At the r²SCAN, harmonic level, calcite-type AlBO3 (R-3c) shows a ratio of the lowest phonon gap's upper edge to its lower (1 if there is no gap) by r2SCAN of 1.03, a zero-point energy by r2SCAN of 114.5 meV per atom and a vibrational entropy at 298 K by r2SCAN of 45.5 J/(mol K).